2H-SnS2 [P-3m1], sheet, 2 layers / DFT-LDA / cleavage energy E_cl: 0.22 J/m2